DFT-HSE06 predicts that lithium niobium oxide (Li₅NbO₅) (space group C2/m) has a lattice thermal conductivity in its best direction at 300 K by the Boltzmann equation in HSE06 of 5.30 W/(m K).
DFT-HSE06 predicts that beta-boron oxide (space group Cmc2₁) (temperature: 300) has a lattice thermal conductivity in its best direction at 300 K by the Boltzmann equation in HSE06 of 126.81 W/(m K), a mean lattice thermal conductivity with one isotope of each element at 300 K by the Boltzmann equation in HSE06 of 123.60 W/(m K), a share of the heat-carrying phonons' scattering that is by four-phonon collisions at 300 K by the Boltzmann equation in HSE06 of 2.4 %, a free path beyond which half of the heat is carried at 300 K by the Boltzmann equation in HSE06 of 178.5 nm, a lattice thermal conductivity along a at 300 K by the Boltzmann equation in HSE06 of 126.81 W/(m K) and a lattice thermal conductivity along b at 300 K by the Boltzmann equation in HSE06 of 108.84 W/(m K). When B2O3 (amorphous) is measured, the thermal conductivity is 0.52 W/(m K) (298 K, hot-wire).
DFT-HSE06 gives R-niobium pentoxide (temperature: 300) a lattice thermal conductivity in its best direction at 300 K by the Boltzmann equation in HSE06 of 11.96 W/(m K), a mean lattice thermal conductivity with one isotope of each element at 300 K by the Boltzmann equation in HSE06 of 10.23 W/(m K), a share of the heat-carrying phonons' scattering that is by four-phonon collisions at 300 K by the Boltzmann equation in HSE06 of 8.0 %, a free path beyond which half of the heat is carried at 300 K by the Boltzmann equation in HSE06 of 28.0 nm, a lattice thermal conductivity along a at 300 K by the Boltzmann equation in HSE06 of 8.07 W/(m K) and a lattice thermal conductivity along b at 300 K by the Boltzmann equation in HSE06 of 11.96 W/(m K). Experiment gives Nb2O5 (amorphous) a thermal conductivity of 1.1 W/(m K) (film, 298 K, after heating to 500 C, picosecond thermoreflectance).
DFT-HSE06 gives B3 zinc oxide (temperature: 300, grain: 20) a lattice thermal conductivity in its best direction at 300 K by the Boltzmann equation in HSE06 of 59.90 W/(m K), a mean lattice thermal conductivity with one isotope of each element at 300 K by the Boltzmann equation in HSE06 of 67.25 W/(m K), a share of the heat-carrying phonons' scattering that is by four-phonon collisions at 300 K by the Boltzmann equation in HSE06 of 11.2 %, a free path beyond which half of the heat is carried at 300 K by the Boltzmann equation in HSE06 of 158.3 nm, a lattice thermal conductivity along a at 300 K by the Boltzmann equation in HSE06 of 59.90 W/(m K) and a lattice thermal conductivity along b at 300 K by the Boltzmann equation in HSE06 of 59.90 W/(m K). When ZnO (wurtzite, P63mc) is measured, the thermal conductivity is 60 W/(m K) (in the basal plane).
DFT-HSE06 gives IrGeP (space group Pmn21) (temperature: 300) a lattice thermal conductivity in its best direction at 300 K by the Boltzmann equation in HSE06 of 36.99 W/(m K), a mean lattice thermal conductivity with one isotope of each element at 300 K by the Boltzmann equation in HSE06 of 37.54 W/(m K), a share of the heat-carrying phonons' scattering that is by four-phonon collisions at 300 K by the Boltzmann equation in HSE06 of 3.0 %, a free path beyond which half of the heat is carried at 300 K by the Boltzmann equation in HSE06 of 117.6 nm, a lattice thermal conductivity along a at 300 K by the Boltzmann equation in HSE06 of 36.99 W/(m K) and a lattice thermal conductivity along b at 300 K by the Boltzmann equation in HSE06 of 30.69 W/(m K).
HSE06+D3 gives VO(AsO4) (space group P4/n) (temperature: 300) a lattice thermal conductivity in its best direction at 300 K by the Boltzmann equation in HSE06 of 11.63 W/(m K), a mean lattice thermal conductivity with one isotope of each element at 300 K by the Boltzmann equation in HSE06 of 8.91 W/(m K), a share of the heat-carrying phonons' scattering that is by four-phonon collisions at 300 K by the Boltzmann equation in HSE06 of 8.2 %, a free path beyond which half of the heat is carried at 300 K by the Boltzmann equation in HSE06 of 35.7 nm, a lattice thermal conductivity along a at 300 K by the Boltzmann equation in HSE06 of 11.63 W/(m K) and a lattice thermal conductivity along b at 300 K by the Boltzmann equation in HSE06 of 11.63 W/(m K).
DFT-HSE06 gives Y3GaS6 (space group Cmc21) (temperature: 300) a lattice thermal conductivity in its best direction at 300 K by the Boltzmann equation in HSE06 of 3.84 W/(m K), a mean lattice thermal conductivity with one isotope of each element at 300 K by the Boltzmann equation in HSE06 of 3.28 W/(m K), a share of the heat-carrying phonons' scattering that is by four-phonon collisions at 300 K by the Boltzmann equation in HSE06 of 4.4 %, a free path beyond which half of the heat is carried at 300 K by the Boltzmann equation in HSE06 of 49.3 nm, a lattice thermal conductivity along a at 300 K by the Boltzmann equation in HSE06 of 3.46 W/(m K) and a lattice thermal conductivity along b at 300 K by the Boltzmann equation in HSE06 of 2.50 W/(m K).
DFT-HSE06 gives In2TiO5 (space group Pnma) a lattice thermal conductivity in its best direction at 300 K by the Boltzmann equation in HSE06 of 5.70 W/(m K).